Mg2Si (Fm-3m), -0.75% biaxial strain in the (001) plane / PBEsol+D3(BJ) / energy relative to the unstrained cell 1.087 meV/atom / mean in-plane stress, positive in tension -1.141 GPa
ScAlN2 (P3m1), +1.2% (0001) biaxial strain / DFT (LDA) / energy relative to the unstrained cell 1.495 meV/atom / mean in-plane stress, positive in tension 1.516 GPa